Compound	Symmetry	Case	Method	Remark	Result
Hf4GaC2Se	P-6m2	-	r2SCAN	-	principal component of the electric field gradient at the selenium site 11.0 ×10²¹ V/m²; Se quadrupolar asymmetry parameter η_Q 0.00
Sr3PdPt6B2	R-3m	-	r2SCAN	-	reflectivity for light of wavelength 450 nm 47 %; reflectivity for light of wavelength 550 nm 53 %; reflectivity for light of wavelength 633 nm 60 %; reflectivity for light of wavelength 650 nm 61 %
(11-20)-oriented V3Ru4Zn surface	R-3m	10.5 Å film	PBEsol	-	specific surface energy 2.78 J m⁻²
BaCu5ZnP2	P4/mmm	-	r2SCAN	-	stiffness matrix element C11 180 GPa; stiffness matrix element C12 4.5 GPa; stiffness matrix element C13 68.8 GPa; stiffness matrix element C33 119 GPa; stiffness matrix element C44 42.3 GPa; stiffness matrix element C66 14.0 GPa
SbSeCl	C2/m	-	LDA	-	lowest optical phonon frequency at Γ (imaginary shown as negative) 52.98 cm-1
W3Mo5	Pmm2	-	r2SCAN	-	DOS at the Fermi level (SOC included) 0.50 per eV per atom
Cs2GeI2Br2	I4/mmm	-	r2SCAN+rVV10	-	energy above hull (E_hull) 54 meV per atom; crystal binding energy relative to isolated atoms 2.92 eV per atom; ρ 4.13 g/cm3; spin-orbit-corrected formation energy per atom -1.270 eV per atom
Ta36InSi17C18	Cm	-	r2SCAN	-	shear modulus of elasticity 103 GPa; tensile modulus 268 GPa
CaMgGe	Pnma	substitutional aluminum impurity at the magnesium site (Al_Mg), in the growth that favours it most	r2SCAN with HSE06 band edges	further charges may be stable	E_form (E_F at midgap) 0.27 eV
TiSnPtTe6	R3	-	rev-vdW-DF2	-	E_f -0.34 eV per atom
Pb3Cd2Se5	R-3m	-	LAK	-	electron band mass 0.21 m0
columbite-type ZnV2O6	-	hole-type charge carriers	HSE06 with spin–orbit coupling	-	maximum S²σ/τ at 600 K 28 ×10¹⁰ W/(m K² s)
ZnTi(BO3)2	P21/c	substitutional niobium impurity at the titanium site (Nb_Ti)	r2SCAN with HSE06 band edges	further charges may be stable	E_ZPL (hole capture, initial charge 0) 3.35 eV; reorganization energy for hole capture by the q = 0 defect 0.83 eV; ⟨ħω⟩ (h⁺ capture, initial q = 0) 100 meV; Huang–Rhys factor (lower bound) for hole capture in the 0 charge state 8.3; emission peak energy for radiative hole capture in charge state 0 2.52 eV
Sr2Al2O5	Ima2	Mg on Al's site, site 4a at 0 0 0.5	r2SCAN with HSE06 band edges	further charges may be stable; Its formation energy is below zero at every Fermi level, so either the crystal takes up this defect in bulk, or a competing phase that would limit it isn't listed	ZPL position for electron capture by a center of charge 0 3.41 eV; E_rel (e⁻ capture at q = 0) 1.29 eV; average vibrational quantum for electron capture by a centre of charge 0 65 meV; classical barrier for nonradiative electron capture in the 0 charge state 0.88 eV; emission peak energy for radiative electron capture in charge state 0 2.12 eV; emission bandwidth at 300 K for electron capture by a center of charge 0 0.74 eV
Ti2CAs	R3m	-	PBEsol	-	Debye temperature (elastic) 518.7 K
La4Al	C2/m	-	r2SCAN	-	E_f -0.16 eV per atom
MoN	P63/mmc	-	r2SCAN	-	color coordinate L* 82; CIE 1976 a* coordinate 3; CIELAB b* (+ yellow, − blue) 24; colour coordinate C* (CIELAB) 24
MnRh2Zn	P4/mmm	-	r2SCAN	-	atomic volume 13.5 Å3/atom
ZrCo2P2	I4/mmm	-	PBEsol	-	bulk modulus 215 GPa
Cs3PdH5	P4/mbm	hole-type charge carriers	r2SCAN with spin–orbit coupling	-	Seebeck coefficient (1e+18 cm⁻³ doping, 600 K) 554 μV K⁻¹; Seebeck coefficient (1e+19 cm⁻³ doping, 600 K) 358 μV K⁻¹; Seebeck coefficient (1e+20 cm⁻³ doping, 600 K) 173 μV K⁻¹; Seebeck coefficient (1e+21 cm⁻³ doping, 600 K) 54 μV K⁻¹
hexagonal GaN(11-20)/tetragonal HfO2(100)	-	-	r2SCAN+rVV10	-	W_sep 1.38 J m⁻²; d_min (film–substrate) 1.90 Å; interface dipole potential 1.25 eV
FeCo2Ni	I-4m2	-	r2SCAN	-	minimum Co–Co interatomic distance 2.48 Å; Fe–Co nearest-neighbor distance 2.48 Å; Fe–Ni nearest-neighbor distance 2.48 Å
Pm-3n V3Sn(111) on Fm-3m CaF2(111)	-	-	r2SCAN+rVV10	this method failed a lab check: work of separation	W_sep 1.48 J m⁻²
Ge(100)/IrP3(100)	-	-	r2SCAN+rVV10	-	W_sep 1.95 J m⁻²; d_min (film–substrate) 2.35 Å; interface dipole potential -1.04 eV